Task: estimate the r²SCAN+rVV10 result for cubic VN(100)/orthorhombic CsS(011), fit 2 (remark: this method failed a lab check: work of separation).
Answer: interfacial work of separation 0.361 J m-2

Task: estimate the r2SCAN meta-GGA result for Cu2La5Ni5 [C2/m, No. 12].
Answer: Fermi-level DOS projected onto La 5d orbitals (per eV per La atom) 0.81, Fermi-level DOS projected onto La 4f orbitals (per eV per La atom) 0.086, Fermi-level DOS projected onto Ni 3d orbitals (per eV per Ni atom) 0.38 and Fermi-level DOS projected onto Cu 3d orbitals (per eV per Cu atom) 0.099

Task: estimate the r²SCAN+U result for MgCoF4 [I41md].
Answer: magnetic moment 0.00 μB per atom

Q: What does r2SCAN meta-GGA give for B6Ni20Sn3 [Fm-3m, No. 225]?
A: The bulk modulus is 230 GPa.

In the lab, Al2O3 (phase not stated) shows an electronic permittivity of 3.13 (square of refractive index).
Q: What does r2SCAN meta-GGA give for Al2O3 [Pnnm, No. 58]?
A: The high-frequency relative permittivity is 2.85, the lowest zone-center optical phonon frequency is 106 1/cm and the highest zone-centre vibrational frequency including the LO shift is 977 1/cm.

Q: What does r2SCAN meta-GGA give for Zr2GaP [R-3m]?
A: The E_f is -1.06 eV atom⁻¹.

Task: estimate the r2SCAN meta-GGA result for SrTaF6 [R-3m].
Answer: hole effective mass m_h* in the (001) plane 26 m0

Task: estimate the r2SCAN meta-GGA result for ClFOPb2 [Cmme, No. 67].
Answer: high-frequency relative permittivity 4.41, lattice contribution to the static dielectric constant 19.6, refractive index 2.10, linear birefringence 0.084, below-gap reflectance 0.126 and α_el 13.4 Å³ per formula unit

Task: estimate the HSE06 hybrid DFT result for Fe3O12P3Sr [Imma, No. 74].
Answer: calculated bandgap 1.41 eV

Q: What does r²SCAN+U+rVV10 give for Br5CoK3 [I4/mcm, No. 140]?
A: The Bader partial charge averaged over K sites is 0.86 e, the Bader partial charge averaged over Co sites is 1.07 e and the Bader partial charge averaged over Br sites is -0.73 e.

Task: estimate the r2SCAN meta-GGA result for the (100) BaNi2P8 surface [Imm2, No. 44] (treated as non-magnetic) (remark: perhaps lowered by a distortion).
Answer: surface energy γ 0.37 J m-2

Task: estimate the r2SCAN meta-GGA result for Cu2Ga3Sc3 [Cmcm, No. 63].
Answer: n(Sc 3d) per atom summed over filled states 1.8, scandium 3d band centre (filled states only, Fermi level at zero) -1.70 eV, n(Cu 3d) per atom summed over filled states 9.6, copper 3d band centre (filled states only, Fermi level at zero) -3.48 eV, n(Ga 4s) per atom summed over filled states 1.2 and gallium 4s band centre (filled states only, Fermi level at zero) -6.58 eV

Task: estimate the PBEsol+DMFT at 600 K with a fixed double counting result for CoPd2Rh [P-6m2, No. 187] (double counting: fixed, bands: pbesol, kelvin: 600).
Answer: magnetic-ion character at the poorer band edge in DMFT, set to 0 if gapless or if a wide band determines the gap 0.00 % and DMFT lasting moment m averaged over the Co sites 1.66 μB

Q: What does r2SCAN meta-GGA give for CsHf3Bi4Sb [Pmmm]?
A: The ρ_calc is 8.77 g/cc, the E_hull (compound itself excluded from the hull) is 285 meV per atom, the crystal binding energy relative to isolated atoms is 3.61 eV atom⁻¹ and the total DOS at the Fermi energy is 0.58 per eV per atom.

When Si (Fd-3m) is measured, the refractive index is 3.4179 (at 10000 nm, 300 K). When Si (phase not stated) is measured, the electronic permittivity is 12 (below interband, above phonon frequencies).
Task: estimate the r2SCAN meta-GGA result for Si [I-43m, No. 217].
Answer: high-frequency relative permittivity 10.9, lattice contribution to the static dielectric constant 0.07, refractive index 3.30, linear birefringence 0.000, below-gap reflectance 0.286 and α_el 4.05 Å³ per formula unit

Task: estimate the r2SCAN meta-GGA result for LaMg6Zn6 [Immm, No. 71].
Answer: ρ(300 K) 12.0 μΩ-cm